DFT (r2SCAN) run on Sr3MoO6 [P21/c], (10-1) surface, ending in O over O, O and Sr finished: surface formation energy = 0.89 J/m²